Crystal  Space group  Method  Remark  Result
rock-salt ScN  Fm-3m  LDA  -  unit cell volume 87.25 Å³; number of atoms in the cell 8
LuAlO3  P6_3/mmc  PBEsol  -  volume of the unit cell 112.6 Å³; number of formula units Z 2; volume per atom 11.26 Å³
NaZn4Sb2  R-3m  PBE  -  unit cell volume (hexagonal axes, Z = 3) 481.8 Å³
Ag8Ni  I4/mmm  LDA  -  volume of the conventional unit cell (Z = 2) 276.8 Å³
LiThNTe  R-3m  r²SCAN  -  cell volume (hexagonal axes, Z = 6) 518.0 Å³
double perovskite Ca2GaTaO6  -  r²SCAN  -  conventional cell volume (20 atoms) 229.2 Å³
AuSn4As2  P-1  r²SCAN+rVV10  -  volume of the unit cell 177.0 Å³; number of atoms in the cell 7
TiVO4(NO3)  P21/m  r²SCAN+rVV10  -  unit cell volume (20 atoms) 267.0 Å³
Au3AsTe4  I-42m  PET-OMAD-S (machine-learned potential)  -  unit cell volume 484.3 Å³; number of formula units Z 2; volume per atom 30.27 Å³
B2 YAg  -  MACE-MPA-0 (a learned potential that was trained on PBE), at its own relaxed structure and not DFT's  -  unit cell volume (2 atoms) 48.72 Å³
SrAu  R-3m  PBEsol+D3(BJ)  doubtful: it relaxed to a cell whose proportions differ from the given one's by over 8%  unit cell volume (hexagonal axes) 382.5 Å³; number of formula units Z 6
CsRbMnHgF6  I-4m2  MACE-MPA-0+D3(BJ) (machine-learned potential)  -  unit cell volume (Z = 2) 357.1 Å³
BeZnS2  Pmn2_1  LDA  -  unit cell volume (Z = 2) 128.4 Å³; volume per atom 16.05 Å³
Mg3P2  P-3m1  r²SCANh  -  cell volume (5 atoms) 96.90 Å³; volume per atom 19.38 Å³
Cd4Hg3S6Se  R3m  HSE06  -  cell volume (hexagonal axes, Z = 3) 1102 Å³
Ba2Ca2InGa3Al4  I4mm  r²SCAN  -  volume of the conventional unit cell 632.4 Å³; number of formula units Z 2
BaSn2I6  R-3m  r²SCAN+rVV10  -  cell volume V (hexagonal axes, Z = 3) 1187 Å³
Y2Pt3Si2  Pbam  r²SCAN  -  unit cell volume 247.4 Å³; number of formula units Z 2
Be3ZnS3Se  P3m1  B3LYP  -  unit cell volume 135.0 Å³; number of formula units Z 1
antiperovskite La3AlN  Pm-3m  PBEsol  -  unit cell volume 127.4 Å³; number of formula units Z 1
Ir2Zn2B  P4/mbm  PBEsol  -  conventional cell volume 131.6 Å³; number of atoms in the cell 10; volume per atom 13.16 Å³
WFeCo2P2  Pmc2_1  MACE-MPA-0 (machine-learned potential)  -  unit cell volume (Z = 2) 136.1 Å³
SbPSe  Immm  BEEF-vdW  -  volume of the conventional unit cell 300.2 Å³; number of formula units Z 4
ZrNbZn  I4mm  PBEsol  -  volume of the unit cell 106.0 Å³; number of atoms in the cell 6
CuSi  Immm  PBEsol  -  unit cell volume (Z = 4) 109.5 Å³; volume per atom 13.69 Å³
tetragonal CsAuBr3 perovskite  -  r²SCAN  -  unit-cell volume 698.4 Å³; number of formula units Z 4
Mg4GeSe3S2  Cm  HSE06  -  conventional cell volume (Z = 2) 395.3 Å³; volume per atom 19.77 Å³
delafossite CuFeO2  R-3m  BEEF-vdW  -  unit-cell volume (hexagonal axes, 12 atoms) 143.0 Å³
Cr3TcO8  Cmmm  r²SCAN  -  volume of the unit cell (24 atoms) 237.4 Å³; volume per atom 9.890 Å³
Li2AgAu5  C222  PBE  -  unit cell volume 272.8 Å³; number of formula units Z 2
AlU3O6(OH)6  R-3  r²SCAN+U  -  cell volume (hexagonal axes, Z = 6) 1493 Å³; volume per atom 11.31 Å³
ScPt2Ge  Cmcm  HSE06  -  volume of the conventional unit cell 264.7 Å³; number of atoms in the cell 16